Computed values

Calculations on C40 NbSi2 (P6222, hexagonal) with r2SCAN yield a constant-volume heat capacity (Cv, 50 K) of 4.8 J/(mol K), a constant-volume heat capacity (Cv, 100 K) of 26.4 J/(mol K), a constant-volume heat capacity (Cv, 200 K) of 54.6 J/(mol K), a constant-volume heat capacity (Cv, 298 K) of 64.5 J/(mol K), a constant-volume heat capacity (Cv, 600 K) of 72.0 J/(mol K) and a constant-volume heat capacity (Cv, 1000 K) of 73.8 J/(mol K). When it is measured, the heat capacity is 64.6 J/(mol K) (298.15 K). With r2SCAN, we obtain for Sc3YLi2S6 (C2/m, monoclinic) an E above hull of 6 meV atom⁻¹, a crystal binding energy relative to isolated atoms of 5.19 eV atom⁻¹, a total density of states (TDOS) at EF of 0.38 per eV per atom, a band value of the electronic specific heat coefficient of 10.7 mJ/(mol K²) and a mass density of 3.23 g/cc. Calculations on a-Te-Si (40 at.% Si, balance Te) with r2SCAN+rVV10 (remark: a learned potential made the glass) yield a phonon contribution to the entropy at 300 K of 4.65 k_B per atom and a zero-point energy of 33.9 meV atom⁻¹. Calculations on MoAs2 (Cmc21, orthorhombic) with r2SCAN yield a lowest zone-center optical phonon frequency (negative if imaginary) of 139.4 cm-1, an orientation-averaged linear thermal expansion coefficient αL(300 K) of 7.249 ppm/K, a thermodynamic Grüneisen parameter γth at 300 K of 1.468, a heat capacity at 300 K under constant pressure of 70.05 J/(mol K) and a S_298.15 of 85.41 J/(mol K). With r2SCAN, we obtain for Zn2PtPd (P4/mmm, tetragonal) an E above hull of 9 meV atom⁻¹, a crystal binding energy relative to isolated atoms of 3.80 eV atom⁻¹, a total density of states (TDOS) at EF of 0.19 per eV per atom, a band value of the electronic specific heat coefficient of 1.80 mJ/(mol K²), a mass density of 12.8 g/cc and a formation energy per atom including spin-orbit coupling of -0.599 eV atom⁻¹. With r2SCAN, we obtain for Bi3Pd4Sr2 (Cmce, orthorhombic) an E above hull of 45 meV atom⁻¹, a crystal binding energy relative to isolated atoms of 3.59 eV atom⁻¹, a total density of states (TDOS) at EF of 0.33 per eV per atom, a band value of the electronic specific heat coefficient of 7.11 mJ/(mol K²), a mass density of 9.53 g/cc and a formation energy per atom including spin-orbit coupling of -0.573 eV atom⁻¹. Calculations on OsRaO3 (P63/mmc, hexagonal) with r2SCAN yield an E above hull of 41 meV atom⁻¹, a crystal binding energy relative to isolated atoms of 5.50 eV atom⁻¹, a total density of states (TDOS) at EF of 0.24 per eV per atom, a band value of the electronic specific heat coefficient of 2.90 mJ/(mol K²), a mass density of 10.8 g/cc and a formation energy per atom including spin-orbit coupling of -1.880 eV atom⁻¹. With r2SCAN, we obtain for CuLiO2 (C2/m, monoclinic) a phonon entropy Sph(50 K) of 2.8 J/(mol K), a phonon entropy Sph(100 K) of 14.0 J/(mol K), a phonon entropy Sph(200 K) of 42.8 J/(mol K), a phonon entropy Sph(298 K) of 69.6 J/(mol K), a phonon entropy Sph(600 K) of 129.2 J/(mol K) and a phonon entropy Sph(1000 K) of 177.6 J/(mol K). Calculations on PdNb3S6 (P6322) with r2SCAN yield an E above hull of 5 meV atom⁻¹, a crystal binding energy relative to isolated atoms of 5.25 eV atom⁻¹, a total density of states (TDOS) at EF of 0.71 per eV per atom, a band value of the electronic specific heat coefficient of 16.8 mJ/(mol K²) and a mass density of 5.28 g/cc. Calculations on Mg3Gd (Fm-3m, cubic) with r2SCAN yield an E above hull of 17 meV atom⁻¹, a crystal binding energy relative to isolated atoms of 2.39 eV atom⁻¹, a total density of states (TDOS) at EF of 0.36 per eV per atom, a band value of the electronic specific heat coefficient of 3.40 mJ/(mol K²) and a mass density of 3.88 g/cc. Calculations on the (11-20) surface of HfTi3Bi2P2 (P3m1) (3.7 Å film) with PBEsol+DMFT yield a γ of 19.096 mJ/(mol K²). Calculations on MoTaN (P4/nmm, tetragonal) with PET-OMAD-S (machine-learned potential) yield a lowest zone-center optical phonon frequency (negative if imaginary) of 119.3 cm-1, an orientation-averaged linear thermal expansion coefficient αL(300 K) of 4.327 ppm/K, a thermodynamic Grüneisen parameter γth at 300 K of 1.429, a heat capacity at 300 K under constant pressure of 61.38 J/(mol K) and a S_298.15 of 66.36 J/(mol K). With r2SCAN, we obtain for TiYGe4 (Amm2, orthorhombic) an E above hull of 46 meV atom⁻¹, a crystal binding energy relative to isolated atoms of 4.57 eV atom⁻¹, a total density of states (TDOS) at EF of 0.30 per eV per atom, a band value of the electronic specific heat coefficient of 4.32 mJ/(mol K²) and a mass density of 6.33 g/cc. Calculations on SnZnRu4Ta2 (P4/mmm, tetragonal) (element: Sn) with r2SCAN, harmonic, at constant volume yield an isochoric heat capacity at 298 K from r2SCAN harmonic lattice dynamics of 187.2 J/(mol K). With PET-OMAD-S (machine-learned potential), we obtain for 4H-SiC (P63mc) (at 2.5 GPa) a lowest zone-center optical phonon frequency (negative if imaginary) of 185.8 cm-1, an orientation-averaged linear thermal expansion coefficient αL(300 K) of 2.168 ppm/K, an α⊥c(300 K) of 1.813 ppm/K, a CTE ∥ c at 300 K of 2.876 ppm/K, a thermodynamic Grüneisen parameter γth at 300 K of 0.660 and a heat capacity at 300 K under constant pressure of 27.10 J/(mol K). Measurements on SiC (4H, P63mc) at ambient pressure find a linear thermal expansion coefficient of 4 10⁻⁶/K, a linear thermal expansion coefficient of 4.2 10⁻⁶/K (in the basal plane), a linear thermal expansion coefficient of 4.68 10⁻⁶/K (along c) and a heat capacity of 28 J/(mol K). Measurements on SiC (phase not stated) at ambient pressure find a Grüneisen parameter of 0.76 (300 K). With r2SCAN, we obtain for Sc2RuGa3 (R-3m) an E above hull of 48 meV atom⁻¹, a crystal binding energy relative to isolated atoms of 4.47 eV atom⁻¹, a total density of states (TDOS) at EF of 0.61 per eV per atom, a band value of the electronic specific heat coefficient of 8.64 mJ/(mol K²) and a mass density of 6.66 g/cc.